First-principles data

CaLaRhCu intermetallic [Amm2, no. 38]
functional: r²SCAN
bulk resistivity times mean free path along the axis where the product is largest: 26.7 ×10⁻¹⁶ Ω m²

cesium thallium bromide (CsTlBr4) [P2_12_12_1, no. 19]
functional: r²SCAN+rVV10 and r²SCAN
max. thickness-shear k²: 0.0 %
maximum clamped-film piezoelectric constant e_31,f: 0.02 C/m²
(e_31,f²/ε)_max: 0.01 GPa

cesium zirconium chloride (Cs2ZrCl6) [Fm-3m, no. 225], p-type carriers
functional: HSE06 + SOC
Seebeck coefficient α for a doping density of 1e+18/cm³ at 600 K: 804 uV/K
Seebeck coefficient α for a doping density of 1e+19/cm³ at 600 K: 606 uV/K
Seebeck coefficient α for a doping density of 1e+20/cm³ at 600 K: 407 uV/K
Seebeck coefficient α for a doping density of 1e+21/cm³ at 600 K: 211 uV/K

La3CoZn [C2/m], (010) surface, no spin
functional: r²SCAN
work function: 2.94 eV

Ca3CoIn3Sn2 intermetallic [P-62m, no. 189], Mg on the Sn site (Mg_Sn), 1 in 6
functional: SCAN+rVV10
remark: doubtful: it includes the strain energy of another functional's geometry
substitutional energy: 1.07 eV

BaGdZn3GaO7 [P6_3mc, no. 186]
functional: r²SCAN
NN Ga–O separation: 1.84 Å
NN Zn–O separation: 1.92 Å
NN Gd–O separation: 2.27 Å
NN Ba–O separation: 2.80 Å

Pr2(HPO3)3·H2O [P2_1/c, no. 14], C on the O site (C_O), site 4e at 0.34 0.12 0.8
functional: HSE06
remark: 4f levels left out
donor level (+/0) above E_v: 3.09 eV
donor level (+/0) below E_c: 4.34 eV
transition level (0/2-) above E_v: 4.60 eV
transition level (0/2-) below E_c: 2.83 eV

As2Se2S [R-3m, no. 166], p-type carriers
functional: r²SCAN + SOC
remark: The undoped crystal's own electrons and holes change the coefficient by 10 μV/K or more up to 10¹⁸ per cm³ at 600 K and up to 10¹⁹ at 900 K, and the second set's often at heavier doping and lower temperature too. Those values hang on the gap, and on giving electrons and holes the same relaxation time. r2SCAN usually makes a gap too narrow. HSE06 gives these bands a gap of 0.80 eV
Seebeck coefficient α for a doping density of 1e+18/cm³ at room temperature: 535 uV/K
Seebeck coefficient α for a doping density of 1e+19/cm³ at room temperature: 346 uV/K
Seebeck coefficient α for a doping density of 1e+20/cm³ at room temperature: 182 uV/K
Seebeck coefficient α for a doping density of 1e+21/cm³ at room temperature: 58 uV/K

cesium nickel gold oxide (Cs2NiAuO4) [Fdd2, no. 43]
functional: r²SCAN+U+rVV10 shifted to the HSE06 gap
calculated onset–gap separation (E_onset − E_gap): 0.59 eV
direct absorption onset at α = 10 μm⁻¹: 3.31 eV
direct contribution to the absorption coefficient at 589 nm: 0.00 per μm
ideal solar cell efficiency for a 0.5 μm thick absorber with direct absorption only: 5.0 %

C14H14N2Na2O5 [Pc, no. 7]
functional: r²SCAN+rVV10
C 2p electron count per atom (filled states): 2.7
C 2p-band center vs. VBM (occupied states): -5.20 eV
O 2p electron count per atom (filled states): 4.8
O 2p-band center vs. VBM (occupied states): -3.83 eV
N 2p electron count per atom (filled states): 4.1
N 2p-band center vs. VBM (occupied states): -5.55 eV

MnPdGa4 intermetallic [I4/mmm, no. 139], double counting: fixed, bands: pbesol, kelvin: 600
functional: PBEsol+DMFT at 600 K with a fixed double counting
share of the density of states projected onto magnetic ions at the poorer gap edge in dynamical mean-field theory (0 if there is no gap or a wide band sets it): 0.00 %

Y4PtSeS2 [P2/m, no. 10]
functional: r²SCAN
electronic density of states N(E_F) with SO coupling: 0.55 per eV per atom

Al2O3 with a crystalline VWN2 overlayer, with 7 interfacial O atoms per nm²
functional: r²SCAN with HSE06 band edges
remark: a learned potential made the glass; doubtful
p-type barrier height: 2.404 eV

Ba4Mg(CN2)4F2 [P2_1/c, no. 14]
functional: r²SCAN
single-crystal elastic constant C44: 41.4 GPa
single-crystal elastic constant C55: 33.1 GPa
single-crystal elastic constant C66: 30.6 GPa
single-crystal elastic constant C15: 4.0 GPa
single-crystal elastic constant C25: -3.4 GPa
single-crystal elastic constant C35: -1.5 GPa

L10 MnPt(001) deposited on cubic Ge(100)
functional: r²SCAN+rVV10 with HSE06 band edges
remark: this method failed a lab check: a barrier's change between two metals on one substrate
n-type barrier height: 0.640 eV
p-type barrier height: 0.0312 eV

δ-Pd2Al3 [P-3m1, no. 164]
functional: r²SCAN
wavenumber of the lowest-lying optical phonon at the Brillouin zone centre (negative if imaginary): 148.5 cm^-1

lithium iron oxide (Li4Fe7O12) [C2/m, no. 12]
functional: r²SCAN+U
net magnetization: 0.00 Bohr magnetons per atom

Th2SbTe [R-3m, no. 166]
functional: r²SCAN
mean atomic volume: 32.0 Å³ per atom

hexagonal InN(11-20)/tetragonal RbN3(112)
functional: r²SCAN+rVV10 with HSE06 band edges
valence band offset ΔE_v (positive if lower in RbN3): 1.36 eV
conduction band offset ΔE_c (positive if lower in RbN3): -3.51 eV

Pmc21 AlInN2(010) [wurtzite (10-10)] on P-3m1 MgI2(0001)
functional: r²SCAN+rVV10 with HSE06 band edges
valence band offset ΔE_v (positive if lower in MgI2): 1.15 eV
conduction band offset ΔE_c (positive if lower in MgI2): -0.471 eV

EuSb2O4Cl [P4/mmm, no. 123]
functional: r²SCAN
electric field gradient (EFG) V_zz at antimony nuclei: -17.5 ×10²¹ V/m²
asymmetry parameter of the electric field gradient at Sb: 0.00
magnitude of the Sb quadrupole coupling constant: 229 MHz
highest-frequency Sb NQR line: 68.8 MHz
electric field gradient (EFG) V_zz at oxygen nuclei: 7.77 ×10²¹ V/m²
asymmetry parameter of the electric field gradient at O: 0.84

lithium manganese hydride (Li4MnH6) [Im-3m, no. 229]
functional: HSE06
largest sphere-integrated Mn moment magnitude: 0.76 μ_B

barium copper zirconium selenide (BaCu2ZrSe4) [I222, no. 23]
functional: r²SCAN+rVV10
electric field gradient (EFG) V_zz at selenium nuclei: 9.47 ×10²¹ V/m²
asymmetry parameter of the electric field gradient at Se: 0.25

SiAsSe3 [R-3, no. 148]
functional: r²SCAN+rVV10
effective mass of conduction electrons within the a–b plane: 0.54 mₑ
effective electron mass in the c direction: 0.59 mₑ